Task: estimate the r2SCAN+rVV10 result for PtP₂(100) (Pa3̄) with a LiCl(100) (Fm3̄m) overlayer.
Answer: work of separation 0.261 J/m², shortest distance across 2.90 Å and interface dipole -0.436 eV